First-principles data

## Cs₂H₁₂N₆Sn in P3̄, substitutional aluminum impurity at the tin site
DFT-HSE06 results
(−1/+1) charge transition level above the VBM: 2.25 eV
(−1/+1) charge transition level below the CBM: 2.00 eV

## In₄SSe₃ in P6₃mc, at 300 K
r2SCAN+rVV10 results
phonon frequency at which cumulative κ_lat reaches 50% of the total: 43 cm-1
phonon frequency at which cumulative κ_lat reaches 90% of the total: 78 cm-1

## O₇Se₂VZn in P2₁/c
r2SCAN+U results
G-modulus: 25.2 GPa
Young's modulus: 62.4 GPa
Poisson's ratio: 0.24
ρ_calc: 4.13 g/cm³
bulk modulus (K): 34.1 GPa
Ranganathan–Ostoja-Starzewski anisotropy index: 3.1
measured: O7Se2VZn (monoclinic): density 4.131 g/cm³ (X-ray density)

## Fe₂NiP₂Ru in Pmc2₁
DFT-r2SCAN results
magnetic moment per atom: 0.57 Bohr magnetons per atom

## CTi₂ in Pbcn
DFT-r2SCAN results
ε″ (interband, 3 eV): 12
ε″ (interband, 5 eV): 8.5

## RbS₂Sm in R3̄m
r2SCAN+rVV10 results
electron effective mass mn* (density of states): 1.3 m₀
effective DOS Nc (T = 300 K): 3.9e+19 cm^-3
E_CB2 − E_CB1: 2.58 eV
hole effective mass: 0.90 m₀
hole DOS effective mass: 1.8 m₀
effective density of states in the valence band at room temperature: 6e+19 cm^-3

## In2SbAs in P-4m2
r2SCAN+rVV10 results
mean net atomic charge of In from Bader analysis: 0.68 e
mean net atomic charge of Sb from Bader analysis: -0.55 e
mean net atomic charge of As from Bader analysis: -0.81 e

## Mg₃O₂₀Ti₉ in P1
r2SCAN+U results
mean net atomic charge of Mg from Bader analysis: 1.77 e
mean net atomic charge of Ti from Bader analysis: 2.31 e
mean net atomic charge of O from Bader analysis: -1.31 e

## AuS₂Sb in Pnma
DSH results
theoretical minimum direct band gap: 1.401 eV

## AuO₂Sr in Pmma
DFT-r2SCAN results
remark: has imaginary modes; may be too low, without LO-TO splitting
highest phonon frequency ω_max: 571 cm-1

## Mg₃Rh₂Zn₄ in C2/m
DFT-r2SCAN results
first-neighbor distance r(Mg–Rh): 2.64 angstrom
minimum Zn–Zn interatomic distance: 2.66 angstrom

## AgAl₅ in P2/m
PET-OMat-S (machine-learned potential) results
wavenumber of the lowest-lying optical phonon at the Brillouin zone centre (negative if imaginary): 77.22 cm-1

## AlAs₂In₄Sb₃ in Imm2
HSEsol results
effective mass of electrons: 0.04 m₀

## Ba₃Br₅Cl in Amm2
DFT-r2SCAN results
mean electronic dielectric constant ε∞: 3.380
isotropically averaged refractive index n(λ → ∞): 1.839

## monoclinic HfO2 in P21/c, C on O's site next to N on O's site
DFT-HSE06 results
remark: the host may rearrange around C_O–N_O(+5); a level of C_O–N_O may be missing
(+3/+5) charge transition level above the VBM: 2.16 eV
(+3/+5) charge transition level below the CBM: 3.53 eV

## beta-Ga₂O₃, oxygen-site vacancy next to a substitutional zinc impurity at the gallium site
DFT-r2SCAN results
(−1/+1) charge transition level above the VBM: 2.22 eV